Computed values

[r2SCAN] tetragonal As2Be2Ra (I4/mmm, tetragonal): ΔHf = -0.7 eV atom⁻¹
[r2SCAN+rVV10] CsTl3Br8 (P-3m1): Vzz(Cs) = -7.46 ×10²¹ V/m², Cs-site field-gradient asymmetry parameter = 0.00, abs(CQ) for Cs = 0.619 MHz, highest NQR transition frequency for Cs = 0.133 MHz
[r2SCAN+rVV10] 1L-CaFI/1L-MoSe2: interlayer binding energy = 12.5 meV/Å^2, separation between the two sheets = 3.72 angstrom, interface dipole = -0.0951 eV
[BLYP] O'3-sodium nickel dioxide (remark: in its own antiferromagnetic order): net magnetic moment μ = 0.0 Bohr magnetons per atom